Computed values

crystal & space group & method & result & experimental value \\
\hline
Mg3BN3 & P63/mmc & PBE & mass per unit volume 2.35 g/cm³; energy relative to competing phases 30 meV per atom; atomisation energy per atom 4.65 eV per atom & density 2.4 g/cm³ (hexagonal, Mg3BN3(I), low-pressure phase, calculated from lattice parameters) \\
cubic Pd4CuAl3 & Im-3m, cubic & PBEsol & mass per unit volume 8.60 g/cm³; density of states at the Fermi energy 0.39 per eV per atom & - \\